First-principles data

## TlMnScF6 [P312]
r2SCAN with spin–orbit coupling results
net spin magnetization: 0.37 T

## Co3 Ga1 [I4/mmm, No. 139]
r2SCAN with spin–orbit coupling results
net spin magnetization: 1.26 T

## Al5 Fe1 Pd1 Sr1 [Imm2, No. 44]
r2SCAN with spin–orbit coupling results
net spin magnetization: 0.18 T

## GaVF4 [C2/c]
r2SCAN with spin–orbit coupling results
net spin magnetization: 0.28 T

## MnPt5Ge [P4/mmm]
r2SCAN with spin–orbit coupling results
net spin magnetization: 0.46 T

## Al4 Ni15 Ti1 [P4/mmm, No. 123]
r2SCAN with spin–orbit coupling results
net spin magnetization: 0.19 T

## Mg3 Mn1 N4 [Pmn2_1, No. 31]
r2SCAN with spin–orbit coupling results
net spin magnetization: 0.12 T

## Cu5 Mn1 Sn2 [P4/mmm, No. 123]
r2SCAN with spin–orbit coupling results
net spin magnetization: 0.39 T